Simulation summary

When NaLiPb2Cl6 (R3, no. 146) is calculated with r2SCAN, the min. optical phonon freq. at Γ (imag. as negative) is 53.31 cm⁻¹.
We ran r2SCAN on TiNb5C4 (C2/m, no. 12) and found that its average volume per atom is 12.9 Å^3/atom.
We ran r2SCAN on V12Pt3Al (Pmmm, no. 47) and found that its second-order elastic constant C11 is 395 GPa, its second-order elastic constant C12 is 94.9 GPa, its second-order elastic constant C13 is 99.8 GPa, its second-order elastic constant C22 is 396 GPa, its second-order elastic constant C23 is 106 GPa and its second-order elastic constant C33 is 396 GPa.
When SrMn4O8 (C2/m, no. 12) is calculated with HSE06, the calculated E_gap is 2.52 eV.
When NbAuZnAl (Pmmm) is calculated with r2SCAN, the average Bader charge of Nb is 0.67 e, the average Bader charge of Au is -1.55 e, the average Bader charge of Zn is -0.04 e and the average Bader charge of Al is 0.92 e.
When a vacancy–vacancy defect pair (Va_Sr–Va_O) in tetragonal strontium titanium oxide is calculated with r2SCAN (remark: sensitive to the host's soft mode; the perfect host can distort, which the reference lacks; the host may rearrange around v_O–v_Sr(+2)), the (0/+2) CTL above the VBM is -0.15 eV.
When antisite tellurium on the cadmium sublattice in ordered CdTe0.875Se0.125 (F-43m, no. 216) (16e site (0.62, 0.62, 0.62)) is calculated with r²SCAN+rVV10 with HSE06 band edges (remark: further charges may be stable), the number of unpaired electrons (q = +2) is 0.00, the number of unpaired electrons (q = +1) is 1 and the number of unpaired electrons (q = 0) is 0.00.
When ZrP2O6F2 (P-3m1, no. 164) is calculated with r²SCAN+rVV10, the second-order elastic constant C11 is 171 GPa, the second-order elastic constant C12 is 48.3 GPa, the second-order elastic constant C13 is 17.7 GPa, the second-order elastic constant C33 is 16.5 GPa, the second-order elastic constant C44 is 28.4 GPa and the second-order elastic constant C14 is -14.6 GPa.
We ran r2SCAN on TaCrAlC (P6_3mc, no. 186) and found that its n(Ta 5d) per atom summed over filled states is 4.0, its DOS-weighted average of E − EF over occupied Ta 5d states is -3.29 eV, its n(Cr 3d) per atom summed over filled states is 5.0, its DOS-weighted average of E − EF over occupied Cr 3d states is -2.52 eV, its n(Al 3p) per atom summed over filled states is 2.2 and its DOS-weighted average of E − EF over occupied Al 3p states is -3.34 eV.
When Fm-3m ZrO2(110) on Fd-3m ZnAl2S4(110) is calculated with r²SCAN+rVV10, the separation work is 0.97 J m-2, the d_min (film–substrate) is 1.69 Å and the interfacial dipole shift is -0.29 eV.
We ran r2SCAN on SrCa4Pt2 (P21/m) and found that its n(Pt 5d) per atom summed over filled states is 9.5 and its DOS-weighted average of E − EF over occupied Pt 5d states is -3.01 eV.
When oxygen-site sulfur (site 2 of 4) in VP2O7 (P1, no. 1) (sublattice concentration 1/28) is calculated with HSE06, the calculated widest band gap in the vicinity of the Fermi level is 4.003 eV, the calculated energy gap between occupied and unoccupied states is 4.003 eV, the net μ_spin per cell is 4 μB and the maximum site-projected spin moment is 0.783 μB.